First-principles data

AuAgPt₆B₂ in P6/mmm / r2SCAN meta-GGA / zz component of the Ag electric-field-gradient tensor in its principal axis system -2.88 ×10²¹ V/m² / asymmetry parameter η of the Ag EFG tensor 0.00 / asymmetry parameter η of the B EFG tensor 0.00
NaSbSe2 in R-3m / mBEEF / calculated band gap Eg 0.98 eV [observed: NaSbSe2 (Fm-3m): band gap = 1.3 eV (298 K, approximate)]
La2Ru2CP2 in C2/m / r2SCAN meta-GGA / elastic constant C11 250 GPa / elastic constant C12 72.6 GPa / elastic constant C13 69.2 GPa / elastic constant C22 240 GPa / elastic constant C23 99.7 GPa / elastic constant C33 183 GPa
MgCaBaSb₂ in Cmc2₁ / r2SCAN meta-GGA / n (E ∥ a) 3.040 / n (E ∥ b) 3.032 / refractive index nc (E ∥ c) 2.995
amorphous Zn53Sn39Ga8 oxide / r2SCAN+rVV10 (remark: a learned potential made the glass) / harmonic specific heat at 500 K 0.501 kJ/(kg K) / harmonic specific heat at 600 K 0.516 kJ/(kg K)
In₃AgAu₃Sb₂ in I-4m2 / PET-OMAD-S (machine-learned potential) / GH 7.09 GPa / E_Hill 20.63 GPa / elastic stiffness coefficient c11 87.38 GPa / elastic stiffness coefficient c12 72.59 GPa / elastic stiffness coefficient c13 70.16 GPa / elastic stiffness coefficient c33 90.17 GPa
Hf3C2As in P63/mmc / r2SCAN meta-GGA / D(EF) with spin-orbit interaction 0.29 per eV per atom
Mn5CoPt2 in I4/mmm / SevenNet-l3i5 (machine-learned potential) / bulk modulus B 168 GPa
Pm-3m HfRu(110) on Fm-3m CdF2(111), fit 2 / r2SCAN+rVV10 with HSE06 band edges (remark: this method failed a lab check: a barrier's change between two metals on one substrate) / Schottky barrier Φn -0.0672 eV / Schottky barrier Φp 5.29 eV
RbB6 in Pm-3m / r2SCAN, harmonic / frequency of the lowest-lying optic mode at the Brillouin-zone centre (r²SCAN, imaginary taken as negative) 208 cm^-1 / r2SCAN wavenumber of the highest optical mode at Γ excluding the non-analytical term 1152 cm^-1 / lowest phonon frequency at cell-doubling wave vectors from r2SCAN (negative values denote imaginary modes) 136 cm^-1 / frequency of the most unstable phonon mode from r2SCAN (negative, or 0 if all modes are stable) 0 cm^-1 / maximum phonon frequency (r2SCAN) 1152 cm^-1 / mean phonon wavenumber at the r²SCAN level 541 cm^-1
NpAsP in P4/nmm / r2SCAN meta-GGA / calculated band gap Eg 0.00 eV
Nb5S4 in I4/m, (110) surface / RPBE / energy of hydrogen adsorption with the revised Perdew–Burke–Ernzerhof (RPBE) functional 0.06 eV
TiNb2Mn in I4/mmm / r2SCAN meta-GGA / average Bader volume per Ti atom 10.7 Å³ / average Bader volume per Nb atom 18.2 Å³ / average Bader volume per Mn atom 15.9 Å³
C18H12B2O4 in P21212 / r2SCAN+rVV10 / energy above the hull (EAH) 252 meV atom⁻¹ / crystal binding energy relative to isolated atoms 5.59 eV atom⁻¹ / D_calc 1.50 g cm⁻³
Z phase (CrTaN), (100) surface plane, 7.5 Å film / PBEsol+DMFT / largest paramagnetic-state d-shell local moment at long times 1.452 μB / largest equal-time local magnetic moment of any d shell 2.496 μB / mass enhancement factor 1.781
MgS in F-43m, Cl-on-S substitution, in the growth that favours it most / r2SCAN with HSE06 band edges (remark: further charges may be stable) / E_f(q = +1, EF = E_VBM) -2.56 eV / E_f(q = -1, EF = E_VBM) 6.84 eV
defect chalcopyrite Ga₂HgSe₄ / DFT-LDA / cell parameter a 5.639 Å / lattice constant c 10.712 Å [observed: a = 5.715, c = 10.78 Å (defect chalcopyrite, 298 K)]
MoRhP in P-62m / MACE-MPA-0 (machine-learned potential) / softest optical mode frequency at q = 0 (negative if unstable) 88.97 cm^-1
Ga₅P₄Sb in I-4m2 / r2SCAN meta-GGA (remark: without LO-TO splitting) / ω_max(Γ) 374 cm^-1
BiCuSr in P6₃/mmc, dilute La solute / r2SCAN+rVV10 (remark: it replaces Sr; with a chemical potential of -1.85 eV for the replaced atom) / impurity solution energy relative to its pure element -1.53 eV
Bi₂AuAgCa₂ in Pm / r2SCAN+rVV10 / electronic density of states at the Fermi level N(EF) 0.035 per eV per atom
F-43m AlAs(110)/Fm-3m CaO(100) interface / r2SCAN+rVV10 / ideal work of separation 0.75 J/m2 / minimum distance across the interface d_min 1.83 Å / potential step due to the interface dipole 2.94 eV
AgLaO(100) surface in P4/nmm, 10.0 Å film / DFT-LDA (remark: doubtful: it includes the strain energy of another functional's geometry) / surface energy σ 0.73 J/m2
Hf2SnC MAX phase in P63/mmc, reaction: uptake_O2 / the RPA on a reaction (on r2SCAN's orbitals) / energy released by reactive uptake of O₂ in the random-phase approximation 10.31 eV per molecule
NbP₂O₇ in P2₁, at 600 K / r2SCAN meta-GGA / κL ∥ a (within one 100 nm grain) 1.5 W/m-K / lattice contribution to the thermal conductivity along b within one grain of size 100 nm 1.2 W/m-K / lattice contribution to the thermal conductivity along c within one grain of size 100 nm 1.3 W/m-K
Ag₃K₃As₂ in R-3m, electrons / HSE06 + SOC / peak thermoelectric power factor per relaxation time at room temperature for a thermopower magnitude of 100 μV/K or more 4.4 ×10¹⁰ W/(m K² s) / peak thermoelectric power factor per relaxation time at 600 K for a thermopower magnitude of 100 μV/K or more 31 ×10¹⁰ W/(m K² s)
V₂Hf₃C₂N₃ in R3m / r2SCAN meta-GGA / density of electronic states g(E) within roughly 0.2 eV on either side of the Fermi level 0.366 states/eV per atom
Ni5SnB in P4/mmm / r2SCAN meta-GGA / calculated fundamental gap including spin–orbit effects 0.00 eV
P4/mmm TiAl(001)/Pm-3m BaSnO₃(100) interface, coincidence cell 3 / r2SCAN+rVV10 / minimum distance across the interface d_min 2.02 Å / potential step due to the interface dipole 1.08 eV
vacancy-ordered double perovskite PtCs₂Br₆ / r2SCAN+rVV10 / averaged Cs self-IFC 29 N/m / averaged Pt self-IFC 333 N/m / averaged Br self-IFC 77 N/m
NpHgGe₂O₈ in C2/m / r2SCAN meta-GGA / magnitude of the spin contribution to the neptunium magnetic moment in the presence of SOC 0.92 μB
MnFe5CoNi5 in P4mm, Cr substituting for Fe (site 4 of 5), 10% Cr / DFT (PBEsol) (remark: doubtful) / density of electronic states g(E) within roughly 0.4 eV on either side of the Fermi level 0.952 states/eV per atom / spin polarization around the Fermi energy -18.66 % / net spin magnetization integrated over the cell 26.16 μB / maximum local spin moment 2.598 μB